trigonal LaLuO$_6$Sc$_2$ [#164]
functional: r²SCAN
volume of the conventional unit cell: 141.4 Å³
number of atoms in the cell: 10

AgZn5 [I4/mcm]
functional: PET-MAD-S 1.6 (machine-learned potential)
volume of the conventional unit cell: 387.9 Å³
number of atoms in the cell: 24

rhombohedral BiLi [#166]
functional: GGA-PBEsol
volume of the conventional unit cell (hexagonal axes, 6 atoms): 140.1 Å³

cubic AsRb$_3$Se$_4$ [#217]
functional: HSE06
volume of the conventional unit cell (Z = 2): 582.6 Å³